Calculated properties

Within DFT-HSE06, BrCl3CsLi2Rb (space group #8) is found to have a conventional cell volume of 481.8 Å³ and a number of atoms in the cell of 16.
LiCl·H2O (space group Cmcm) was studied in DFT-r2SCAN, where its volume of the unit cell equals 442.4 Å³ and its number of atoms in the cell equals 40.
Within DFT-HSE06, Au12In3Sn (space group #123) is found to have a unit cell volume of 296.9 Å³ and a number of formula units Z of 1.
Within DFT-PBEsol, Mg6SnZr (space group #38) is found to have a conventional cell volume (16 atoms) of 350.0 Å³.